DFT results

With r²SCAN+rVV10, we obtain for Ba4IrPt (C2/c) an interlayer spacing in the crystal of 8.91 Å and a shortest interlayer contact of 4.48 Å.